First-principles data

Q: What does PBE+U give for V2Ni2AgO8 (P2_1/c, #14)?
A: The unit-cell volume is 312.3 Å³ and the number of formula units Z is 2.

Q: What does HSE06+D3 give for Ba2IBr3 (P-4m2, #115)?
A: The unit-cell volume (6 atoms) is 241.1 Å³.

Q: What does Stillinger-Weber (force field) give for CdZn2S2Se (P3m1, #156)?
A: The unit-cell volume is 133.4 Å³ and the number of formula units Z is 1.

Q: What does r²SCAN give for BaCa7Pb16 (Pm)?
A: The unit-cell volume is 764.6 Å³, the number of formula units Z is 1 and the volume per atom is 31.86 Å³.

Q: What does PET-MAD-S 1.6 (machine-learned potential) give for Mg2Cd4HgSe7 (R3m, #160)?
A: The unit-cell volume (hexagonal axes) is 1186 Å³, the number of atoms in the cell is 42 and the volume per atom is 28.24 Å³.

Q: What does PBEsol give for Cu8O2SeS (F-43m, #216)?
A: The unit-cell volume (Z = 4) is 783.4 Å³ and the volume per atom is 16.32 Å³.

Q: What does PBEsol give for Fe2Co3Cu3 (P-4m2, #115)?
A: The unit-cell volume (Z = 1) is 87.64 Å³ and the volume per atom is 10.96 Å³.

Task: estimate the r²SCAN result for Ni3InSn2 (P6/mmm, #191).
Answer: unit-cell volume (Z = 1) 102.1 Å³